Simulation summary

Task: estimate the r2SCAN+rVV10 result for Im-3m W(110) on Fm-3m Ba2MgWO6(110).
Answer: shortest distance across 1.96 Å and interface dipole 1.51 eV

Q: What does a learned potential give for glassy GeSiS (atomic ratio Ge:Si:S = 6:10:84)?
A: The density is 1.948 g/cm³, the number density is 34.414 atoms/nm³ and the mean coordination is 2.327.